Task: estimate the PBEsol+U+V result for CuMg2V2O8 (#14) (element: Cu).
Answer: average linear-response Hubbard U 9.38 eV, average metal–ligand intersite Hubbard V from linear response 0.98 eV and d-projected weight at the valence-band maximum (VBM) within PBEsol+U+V 6 %